Simulation summary

When VTeSe (#12) is calculated with r2SCAN+rVV10, the M_tot (monolayer) is 1.26 μB per formula unit, the layer height h from lowest to highest nucleus is 3.23 angstrom, the interlayer distance in the bulk crystal is 6.51 angstrom and the min. interlayer contact length is 3.60 angstrom.